Calculated properties

Li2Pb2S3 (space group C2/m, #12) by WC → cell volume V (Z = 2) 311.9 Å³
SrAg3Ru4O12 (space group C2/m, #12) by r2SCAN → cell volume V 546.0 Å³, number of atoms in the cell 40
Ba4W3O12 (space group R-3m, #166) by r2SCAN → cell volume V (hexagonal axes, 57 atoms) 796.9 Å³
Li10Ti2Ag7 (space group I4/mmm, #139) by r2SCAN → cell volume V 615.2 Å³, number of atoms in the cell 38
BaLuFe2O5 (space group P4/mmm, #123) by SevenNet-0 (machine-learned potential) → cell volume V (Z = 1) 118.5 Å³
Al3Zn2Sn (space group P4/mmm, #123) by PBEsol → cell volume V 104.9 Å³, number of atoms in the cell 6
PuRhBi (space group F-43m, #216) by r2SCAN → cell volume V 298.2 Å³, number of atoms in the cell 12
Ni3GaGe2 (space group P6/mmm) by PBEsol → cell volume V (6 atoms) 82.38 Å³
Cs2AlF5 (space group P4/mmm, #123) by PBEsol → cell volume V (8 atoms) 163.5 Å³
Ni5CuSi2 (space group P4/mmm, #123) by PBE → cell volume V (Z = 1) 87.60 Å³
BaCrF6 (space group R-3m, #166) by WC → cell volume V (hexagonal axes) 330.6 Å³, number of atoms in the cell 24
Ge2Si (space group P-3m1, #164) by r2SCAN → cell volume V 131.1 Å³, number of formula units Z 2
cubic CsGeBr3 (space group Pm-3m) by r2SCAN+rVV10 → cell volume V (5 atoms) 165.8 Å³
PtRh2Al4 (space group Cmmm, #65) by r2SCAN → cell volume V 208.4 Å³, number of atoms in the cell 14
SnSi3C2Ge2 (space group P3m1, #156) by MACE-MPA-0 (machine-learned potential) → cell volume V (8 atoms) 127.7 Å³, volume per atom 15.96 Å³
Hf2TiTe6 (space group P-3m1) by r2SCAN+D3(BJ) → cell volume V 265.0 Å³, number of formula units Z 1
Cs8CrO5(N3)3F (space group C2, #5) by r2SCAN → cell volume V (48 atoms) 1209 Å³
PtNiSi (space group P3m1, #156) by AM05 → cell volume V (6 atoms) 78.51 Å³, volume per atom 13.08 Å³
TiSiO4 (space group F-43m) by PET-OMat-S (machine-learned potential) → cell volume V (24 atoms) 503.4 Å³
GaHf6N3 (space group P2_1/m, #11) by LDA → cell volume V 291.8 Å³, number of atoms in the cell 20
HfAgGa (space group P-6m2, #187) by r2SCAN → cell volume V 53.47 Å³, number of formula units Z 1
Sr7Ca5Cd4 (space group P4mm) by r2SCAN → cell volume V 649.0 Å³, number of formula units Z 1
rock-salt LaP by r2SCAN+D3 → cell volume V 220.6 Å³, number of atoms in the cell 8
MgCr2O7 (space group P42/m) by PBE → cell volume V (20 atoms) 643.6 Å³
SrPd3Au2 (space group P6/mmm, #191) by r2SCAN → cell volume V 118.0 Å³, number of atoms in the cell 6, volume per atom 19.66 Å³
β1-Cu3Al by PBE → cell volume V 200.6 Å³, number of formula units Z 4, volume per atom 12.54 Å³
Ba3N10 (space group C2/m, #12) by r2SCAN → cell volume V (Z = 2) 462.3 Å³
YScPd2 (space group Fm-3m, #225) by PBEsol → cell volume V (Z = 4) 306.2 Å³
AgZn6In (space group Pmm2, #25) by r2SCAN → cell volume V 127.4 Å³, number of formula units Z 1
AgGaGeTe4 (space group I-4) by HSE06+D3 → cell volume V (Z = 2) 409.2 Å³
TiHgB (space group P-3m1) by PBE → cell volume V (6 atoms) 86.40 Å³, volume per atom 14.40 Å³
Tl2TeS (space group Fmmm, #69) by r2SCAN → cell volume V 999.7 Å³, number of formula units Z 8